compound & symmetry & system & theory & result \\
\hline
tetragonal URh2O6 & P4_2/mnm & at 300 K & DFT (r2SCAN) & third-order force as a percentage of the second-order force for classical thermal displacements 14; percentage contribution of four-phonon processes to the scattering of heat-carrying phonons 3; Wigner coherence term as a percentage of total κL 1 \\
orthorhombic Pd3Cs2Te4 & Fmmm & - & hybrid DFT (HSE06) & theoretical E_gap 1.16 eV \\